Computed values

Crystal, Space group, Method, Remark, Result
Mg4Nb4FeRu3Ni4, No. 215, DFT (PBEsol), -, volume of the conventional unit cell 226.3 Å³; number of formula units Z 1
BaCaAg2Sn2, No. 44, mBEEF, -, volume of the conventional unit cell (12 atoms) 331.7 Å³
rock-salt manganese(II) oxide, -, r2SCAN meta-GGA, -, volume of the conventional unit cell 86.00 Å³; number of formula units Z 4; volume per atom 10.75 Å³
Zr2BC2, Fmmm, r2SCAN meta-GGA, -, volume of the conventional unit cell (Z = 4) 241.1 Å³
Al2B3N5, No. 44, TM, -, volume of the conventional unit cell (20 atoms) 151.0 Å³
Cs2Pb2Cl3IBr2, No. 25, PET-MAD-S 1.6 (machine-learned potential), -, volume of the conventional unit cell 406.3 Å³; number of formula units Z 1; volume per atom 40.63 Å³
Cu2ScGaO4, P-3m1, vdW-DF-C09, -, volume of the conventional unit cell 94.74 Å³; number of formula units Z 1
In2Al2PAs3, No. 160, PET-MAD-S 1.6 (machine-learned potential), -, volume of the conventional unit cell (hexagonal axes) 598.3 Å³; number of formula units Z 3
CdHg4STe4, No. 8, DFT (PBEsol), -, volume of the conventional unit cell (20 atoms) 650.5 Å³
Ta15Ru, Pm-3m, DFT (PBEsol), -, volume of the conventional unit cell 277.8 Å³; number of atoms in the cell 16
Be2Ge2P3Bi, No. 5, PET-OMat-S (machine-learned potential), -, volume of the conventional unit cell 321.2 Å³; number of atoms in the cell 16
Na2H2BiI, No. 6, MACE-MPA-0 (machine-learned potential), doubtful: it relaxed to a cell whose proportions differ from the given one's by over 8%, volume of the conventional unit cell (Z = 1) 157.1 Å³
Pr2Fe2O3S2, No. 139, r2SCAN meta-GGA, -, volume of the conventional unit cell 288.2 Å³; number of formula units Z 2
ZnGa35N36, No. 156, r2SCAN meta-GGA, -, volume of the conventional unit cell (Z = 1) 820.1 Å³
Sr2GaN, No. 62, r2SCAN+rVV10, -, volume of the conventional unit cell 386.2 Å³; number of atoms in the cell 16
Cu2ReCo3Si3, No. 38, MACE-MPA-0 (machine-learned potential), doubtful: it relaxed to a cell whose proportions differ from the given one's by over 8%, volume of the conventional unit cell (18 atoms) 208.6 Å³; volume per atom 11.59 Å³
GdGaAl, No. 187, r2SCAN meta-GGA, -, volume of the conventional unit cell (Z = 1) 65.43 Å³; volume per atom 21.81 Å³
SnSe2 (tin diselenide), No. 122, r2SCAN meta-GGA, -, volume of the conventional unit cell 389.1 Å³; number of atoms in the cell 12; volume per atom 32.42 Å³
PbF2 (lead(II) fluoride), No. 11, HSE06 hybrid DFT, -, volume of the conventional unit cell (Z = 2) 110.9 Å³
KMgBr3, P63/mmc, r2SCAN+rVV10, -, volume of the conventional unit cell (Z = 2) 297.3 Å³; volume per atom 29.73 Å³
W3ZrS7Te, P3m1, r2SCAN+D3(BJ), -, volume of the conventional unit cell 237.3 Å³; number of formula units Z 1
Ti2VB6, No. 191, DFT (PBE), -, volume of the conventional unit cell (Z = 1) 74.79 Å³
C10H4F2O2Te, No. 62, HSE06+D3, -, volume of the conventional unit cell (76 atoms) 951.0 Å³
CoCu, C2/m, MEAM (force field), -, volume of the conventional unit cell 93.10 Å³; number of formula units Z 4
BaSrTe2, No. 166, r2SCAN meta-GGA, -, volume of the conventional unit cell (hexagonal axes) 489.9 Å³; number of atoms in the cell 12
La4BiSbO4, No. 65, DFT (PBEsol), -, volume of the conventional unit cell 450.4 Å³; number of formula units Z 2
NaCl-type sodium bromide, -, revTPSS, -, volume of the conventional unit cell 215.6 Å³; number of formula units Z 4
Cs3AuO2, P42/mnm, r2SCAN+rVV10, -, volume of the conventional unit cell (12 atoms) 336.7 Å³
Fr2CdSnPo4, I-42m, r2SCAN+rVV10, -, volume of the conventional unit cell (16 atoms) 681.9 Å³
MgCdTe2, No. 115, PET-OMAD-S+D3(BJ) (machine-learned potential), -, volume of the conventional unit cell 130.0 Å³; number of atoms in the cell 4
Fe2O3, P6/mmm, DFT (PBE), -, volume of the conventional unit cell (10 atoms) 228.7 Å³; volume per atom 22.87 Å³
TiNbSi4, F222, MACE-MPA-0 (machine-learned potential), -, volume of the conventional unit cell 347.9 Å³; number of formula units Z 4